First-principles data

r2SCAN+U predicts that orthorhombic YMoO3 (space group Pnma) has a largest altermagnetic splitting between spin-up and spin-down bands of 0.15 eV, an average AM spin splitting of 0.019 eV and an energy of the lowest non-altermagnetic order relative to the lowest altermagnetic order of 3.8 meV per magnetic atom.
r2SCAN+U predicts that monoclinic MnTiO(PO4) (space group C2/c) has a largest altermagnetic splitting between spin-up and spin-down bands of 0.04 eV, an average AM spin splitting of 0.011 eV and an energy of the lowest non-altermagnetic order relative to the lowest altermagnetic order of 1.5 meV per magnetic atom.
r2SCAN meta-GGA gives orthorhombic SrFeN (space group Cmcm) a largest altermagnetic splitting between spin-up and spin-down bands of 0.20 eV, an average AM spin splitting of 0.048 eV and an energy of the lowest non-altermagnetic order relative to the lowest altermagnetic order of -0.2 meV per magnetic atom.